Computed values

| Compound | Space group | Case | Functional | Remark | Result |
|---|---|---|---|---|---|
| monoclinic scandium yttrium gallium nitride Sc₂YGaN₄ | C2/m, #12 | - | HSE06 | - | aggregate shear-wave velocity V_S 4.710 km/s; θ_D from the mean sound velocity 685.3 K |
| trigonal beryllium cadmium mercury selenide BeCdHgSe₃ | P3m1, #156 | - | MACE-MPA-0 (machine-learned potential) | without LO-TO splitting | top zone-centre optical mode 507 1/cm |
| monoclinic sodium neptunium sulfide Na₂NpS₃ | C2/m, #12 | - | r²SCAN | - | n(Np 6d) per atom summed over filled states 2.3; n(Np 5f) per atom summed over filled states 3.9; occupied Np 5f band center relative to the valence band maximum -0.69 eV; n(S 3p) per atom summed over filled states 4.8; occupied S 3p band center relative to the valence band maximum -1.88 eV |
| SnAu2H8 | P-1 | +0.8% uniaxial strain along [100] | rev-vdW-DF2 | - | ΔE vs. the undeformed cell -0.006 meV per atom; σ (uniaxial, tension positive) 0.234 GPa |
| monoclinic barium nickel silicide BaNi₃Si₂ | C2/m, #12 | - | r²SCAN | - | electronic density of states at the Fermi level N(E_F) 0.62 per eV per atom |
| YAG (YAG) | Ia3̄d, #230 | La replacing Al, crystallographic site 16a located at 0, 0, 0 | DD-RSH-CAM | - | zero-phonon line for electron capture in charge state +1 6.50 eV; lattice reorganization energy λ (e⁻ capture, initial q = +1) 1.80 eV; ⟨ħω⟩ (e⁻ capture, initial q = +1) 64 meV; lower bound on the Huang–Rhys factor S for electron capture in charge state +1 28.1; classical electron capture barrier for charge state +1 3.07 eV; PL band maximum ħω_max for radiative capture of a CBM electron in charge state +1 4.70 eV |
| orthorhombic ordered Ga₀.₅Al₀.₅P₀.₇₅As₀.₂₅ | Pmm2, #25 | - | PET-OMat-S (machine-learned potential) | - | V/N 22 Å³/atom |
| stannite copper magnesium tin sulfide | - | - | r²SCAN | - | mean Cu on-site force constant 56 N/m; mean Mg on-site force constant 107 N/m; mean Sn on-site force constant 212 N/m; mean S on-site force constant 140 N/m |
| orthorhombic SrGeOS₂ | P2₁2₁2₁, #19 | 600 K | r²SCAN | - | κ_L along a 1.1 W/(m·K); κ_L,b 0.72 W/(m·K); c-axis phonon thermal conductivity k_ph 0.66 W/(m·K) |
| monoclinic CuAlTeSe | Cc, #9 | Mg replacing Cu, under the most favorable growth conditions for the defect | r²SCAN with HSE06 band edges | further charges may be stable | ΔE_f(q = +1) with the Fermi energy at the VBM 0.01 eV; ΔE_f(q = -1) with the Fermi energy at the VBM 4.03 eV |
| ThSi2-type yttrium disilicide | I4₁/amd, #141 | - | HSE06 | - | electronic density of states near the Fermi level (within about 0.4 eV) 0.368 states/eV per atom |
| tetragonal Ca₄P₂Te | I4̄2d, #122 | electrons | HSE06 + spin-orbit coupling | - | Seebeck coefficient S at T = 300 K and doping concentration 1e+18 cm⁻³ -676 μV/K; Seebeck coefficient S at T = 300 K and doping concentration 1e+19 cm⁻³ -477 μV/K; Seebeck coefficient S at T = 300 K and doping concentration 1e+20 cm⁻³ -282 μV/K; Seebeck coefficient S at T = 300 K and doping concentration 1e+21 cm⁻³ -111 μV/K |